PET-OMat-S (machine-learned potential) predicts that La₃Sc₃Tl₂C₂ [No. 115] has a volume of the unit cell (10 atoms) of 238.1 Å³.